Computed values

crystal, space group, case, method, remark, calculated VBM–CBM gap [eV]
Dy2SmNa3S6, No. 12, -, DFT-HSE06, 4f levels left out, 3.2
NiBi3Ge2Sb3O18, No. 150, start: r²SCAN, GW (G₀W₀@r2SCAN), -, 2.4